DFT results

Sr26InO27 (Fm-3m, cubic) was studied in r2SCAN0, where its average volume per atom equals 16.9 Å³/atom.

Cu vacancy in CuMgVO4 (Cmcm) (in the growth that favours it most) was studied in r2SCAN with HSE06 band edges (remark: further charges may be stable), where its formation energy E_f of the defect with charge 0 for a Fermi level at the top of the valence band equals 0.65 eV and its formation energy E_f of the defect with charge -1 for a Fermi level at the top of the valence band equals 1.19 eV.

BaCO3 (C2/m, monoclinic) was studied in PBEsol, where its calculated minimum direct band gap equals 4.367 eV.

K2HfTiO5 (Cmc2_1, orthorhombic) was studied in r2SCAN, where its magnitude of the Ti quadrupole coupling constant equals 17.2 MHz and its highest ν_NQR(Ti) equals 3.50 MHz.

Within DD-r2SCANH, GeSnO4 (Cc) is found to have a calculated minimum direct band gap of 6.751 eV.

Within rVV10, Hf2TiS2Se4 (P3m1, trigonal) (ε_biax = -3% in the (0001) plane) (remark: without LO-TO splitting) is found to have a top zone-centre optical mode of 327 1/cm.

Ni8RhSe8 (Fm-3m, cubic) was studied in r2SCAN, where its shortest Ni–Se distance equals 2.29 Å and its shortest Rh–Se distance equals 2.53 Å.

Within r2SCAN+rVV10 with HSE06 band edges, a Fe(100) contact on BeO(11-20) (remark: this method failed a lab check: a barrier's change between two metals on one substrate) is found to have an n-type SBH of 4.52 eV and a p-type SBH of 5.07 eV.

La2RhAl3 (P6_3/mmc, hexagonal) was studied in r2SCAN, where its main component Vzz of the EFG tensor at La equals 14.4 ×10²¹ V/m², its (Vxx − Vyy)/Vzz at the La site equals 0.00, its magnitude of the La quadrupole coupling constant equals 71.8 MHz, its highest ν_NQR(La) equals 15.4 MHz, its main component Vzz of the EFG tensor at Rh equals 0.37 ×10²¹ V/m² and its (Vxx − Vyy)/Vzz at the Rh site equals 0.00.

Within BEEF-vdW, TaBi2 (Pnma, orthorhombic) is found to have an electronic density of states near the Fermi level (within about 0.4 eV) of 0.736 states/eV per atom.

Mo2RuPtSi2 (Pmc21) (1 + 1 superlattice) was studied in HISS, where its electronic density of states near the Fermi level (within about 0.4 eV) equals 0.331 states/eV per atom.

Within r2SCAN, the (110) surface of MgBeO2 (Pna21) (ending in BeO over BeO, from the bulk band edges) is found to have a surface electron affinity of 2.20 eV.

Within r2SCAN, ZnZrO3 (R-3c, rhombohedral) is found to have a magnitude of the Zr quadrupole coupling constant of 3.40 MHz, a highest ν_NQR(Zr) of 1.02 MHz, a main component Vzz of the EFG tensor at O of 4.26 ×10²¹ V/m², a (Vxx − Vyy)/Vzz at the O site of 0.19, a magnitude of the O quadrupole coupling constant of 2.64 MHz and a highest ν_NQR(O) of 0.785 MHz.

Within r2SCAN, Mg4In2Ga (Cmcm, orthorhombic) is found to have a spectral extent of optical hyperbolicity of 0.00 eV and an average interband ε₂ between 800 and 2500 nm of 62.

Within SevenNet-0 (machine-learned potential), NbNiAs (P-62m, hexagonal) (remark: without LO-TO splitting) is found to have a top zone-centre optical mode of 235 1/cm.

Cu2SiS2Te (Imm2, orthorhombic) (pressure: 16 GPa) was studied in r2SCAN (remark: without LO-TO splitting), where its top zone-centre optical mode equals 610 1/cm.